Calculations on CsCl-type MgAg with DFT (PBEsol) yield a volume of the conventional unit cell (2 atoms) of 35.40 Å³.
With PET-OMAD-S (machine-learned potential), we obtain for ordered SiSe1.5S0.5 (space group Fmm2, No. 42) a unit cell volume of 457.0 Å³ and a number of atoms in the cell of 24.
Calculations on PbHgS2 (space group P4/mmm) with DFT (PBEsol) yield a unit cell volume of 91.57 Å³ and a number of atoms in the cell of 4.
Calculations on Sc3Mn2FeO9 (space group P-1) with PBE+U yield a conventional cell volume (30 atoms) of 331.2 Å³.
Calculations on VW2MoSi8 (space group P4/mmm, No. 123) with BEEF-vdW yield a cell volume (Z = 1) of 160.5 Å³.
With r2SCAN meta-GGA, we obtain for LiOsO2F2 (space group I4_1md, No. 109) a cell volume (Z = 4) of 252.0 Å³ and a volume per atom of 10.50 Å³.
Calculations on BaSrTiSe4 (space group P21/m) with DFT (PBEsol) yield a unit cell volume (14 atoms) of 407.1 Å³.
With r2SCAN meta-GGA, we obtain for Li2CdSn (space group Fm-3m, No. 225) a volume of the unit cell of 297.6 Å³, a number of formula units Z of 4 and a volume per atom of 18.60 Å³.